Simulation summary

tetragonal Ga$_{4}$GeSb$_{2}$Te (I$\bar{4}$, tetragonal)
functional: r2SCAN
total spin moment: 0.00 μB per formula unit

orthorhombic GaSr$_{3}$P$_{3}$ (Cmce, orthorhombic)
functional: r2SCAN+rVV10
total spin moment: 0.00 μB per formula unit

Na2LiAuO2 (Fmmm)
functional: r2SCAN
total spin moment: 0.00 μB per formula unit

Tl3CoMnO8 (P21/m)
functional: PBE+U
total spin moment: 0.10 μB per formula unit

cubic V$_{4}$GaS$_{8}$ (F$\bar{4}$3m, cubic)
functional: HSE06
total spin moment: 7.00 μB per formula unit

Cr6PSb5 (R32)
functional: r2SCAN
remark: another spin order may be lower
total spin moment: 17.27 μB per formula unit

triclinic HfIn$_{16}$Sc$_{15}$S$_{48}$ (P1, triclinic)
functional: HSE06+D3
total spin moment: 0.00 μB per formula unit

orthorhombic Pt$_{2}$Tm$_{5}$Te$_{2}$ (Cmcm, orthorhombic)
functional: HSE06
remark: 4f moments left out
total spin moment: 0.00 μB per formula unit

tetragonal PdIrFe$_{2}$ (P4/mmm, tetragonal)
functional: RPBE
total spin moment: 0.00 μB per formula unit

tetragonal AuPd$_{2}$Hf (I4/mmm, tetragonal)
functional: PBE
total spin moment: 0.00 μB per formula unit

Sb2O3 (Pmn21)
functional: r2SCAN+rVV10
total spin moment: 0.00 μB per formula unit

tetragonal SnHgCs$_{2}$Te$_{4}$ (I$\bar{4}$2m, tetragonal)
functional: r2SCAN+rVV10
total spin moment: 0.00 μB per formula unit

elpasolite EuKCs$_{2}$F$_{6}$
functional: r2SCAN
total spin moment: 6.0 μB per formula unit

O3-CoNaO$_{2}$
functional: PBE
total spin moment: 0.00 μB per formula unit

tetragonal PtNi$_{2}$H$_{5}$ (I$\bar{4}$m2, tetragonal)
functional: r2SCAN
total spin moment: 0.00 μB per formula unit

LaTi2SnC (P4/mmm)
functional: WC
remark: another spin order may be lower
total spin moment: 1.04 μB per formula unit